DFT results

According to hybrid DFT (HSE06), a defect pair of Bi at a substitutional site and S at a substitutional site in diamond-cubic germanium (Fd-3m, no. 227) has a total magnetic moment in charge state +1 of 0 μB and a total magnetic moment in charge state -1 of 0 μB.
At the hybrid DFT (HSE06) level, a defect pair of Al at the Si position and Al at the Si position in 3C-carborundum (F-43m, no. 216) shows a total magnetic moment in charge state 0 of 0 μB, a total magnetic moment in charge state -1 of 1 μB and a total magnetic moment in charge state -2 of 0 μB.
According to hybrid DFT (HSE06), interstitial O next to interstitial O in HfZrO4 (Pc) (an ordered alloy) (remark: the host may rearrange around O_i–O_i(+4); O_i–O_i(+4) may not be converged) has a total magnetic moment in charge state +4 of 0 μB.
At the hybrid DFT (HSE06) level, a defect pair of C at the Si position and a Cu interstitial in α-quartz silicon(IV) oxide (P3₂21, no. 154) (remark: C_Si–Cu_i(-2) can rearrange into a lower defect; the host may rearrange around C_Si–Cu_i(-2); some electrons of C_Si–Cu_i(-2) may be the host's own; C_Si–Cu_i can rearrange into a lower defect) shows a total magnetic moment in charge state -2 of 1 μB.
According to hybrid DFT (HSE06), a defect pair of Ga at the Al position and an Al vacancy in wurtzite aluminium nitride (P6₃mc, no. 186) (remark: Ga_Al–v_Al can rearrange into a lower defect) has a total magnetic moment in charge state 0 of 3 μB, a total magnetic moment in charge state -1 of 2 μB, a total magnetic moment in charge state -2 of 1 μB and a total magnetic moment in charge state -3 of 0 μB.
At the hybrid DFT (HSE06) level, F on O's site next to N on O's site in wurtzite ZnO (P63mc) shows a total magnetic moment in charge state +1 of 1 μB and a total magnetic moment in charge state 0 of 0 μB.
According to hybrid DFT (HSE06), a defect pair of Al at the Hf position and In at the Hf position in m-hafnium(IV) oxide has a total magnetic moment in charge state -2 of 0 μB.
According to hybrid DFT (HSE06), a defect pair of N at the O position and a H interstitial in periclase (magnesium monoxide) (remark: N_O–H_i(+4) may not be converged) has a total magnetic moment in charge state +4 of 0 μB.
According to hybrid DFT (HSE06), a defect pair of a Ga antisite on the As site and a H interstitial in zinc-blende gallium monoarsenide (F-43m, no. 216) has a total magnetic moment in charge state 0 of 1 μB and a total magnetic moment in charge state -1 of 0 μB.
At the hybrid DFT (HSE06) level, Al on Zr's site next to Sr on Zr's site in monoclinic ZrO2 (P21/c) (remark: the host may rearrange around Al_Zr–Sr_Zr(-1)) shows a total magnetic moment in charge state -1 of 0 μB.
At the hybrid DFT (HSE06) level, a defect pair of O at a substitutional site and Sn at a substitutional site in diamond (carbon) shows a total magnetic moment in charge state +2 of 0 μB, a total magnetic moment in charge state +1 of 1 μB, a total magnetic moment in charge state 0 of 0 μB, a total magnetic moment in charge state -1 of 1 μB and a total magnetic moment in charge state -2 of 0 μB.
At the hybrid DFT (HSE06) level, a vacancy of Zn next to interstitial H in zinc-blende ZnSe (F-43m) shows a total magnetic moment in charge state -1 of 0 μB.
According to hybrid DFT (HSE06), a defect pair of Al at the La position and a La vacancy in hexagonal lanthanum sesquioxide (P-3m1, no. 164) (remark: Al_La–v_La can rearrange into a lower defect) has a total magnetic moment in charge state -3 of 0 μB.